First-principles data

Formula & Symmetry & Case & Method & Result \\
\hline
Ca2RhBi2 & C2/m & - & r2SCAN+rVV10 & unscreened free-carrier plasma energy ħω_p 2.88 eV; unscreened plasma energy (minimum over polarisation directions) 2.46 eV; ħω of the lowest plasmon 12.63 eV; percentage of solar radiation absorbed by an opaque slab 54 %; visible light transmittance of a 10 nm film 38 %; width of the hyperbolic region 0.00 eV \\
Ag2Zn3 & I4/mmm & - & r2SCAN & R at λ = 450 nm 70 %; R at λ = 550 nm 69 %; R at λ = 633 nm 69 %; R at λ = 650 nm 71 % \\
CoGaLa & No. 12 & - & r2SCAN & resistivity–mean free path product along the worst axis 37.7 ×10⁻¹⁶ Ω m² \\
In8TeSeS2 & Pmm2 & 1 + 1 superlattice & r2SCAN & E$_{form}$ -0.4 eV atom⁻¹ \\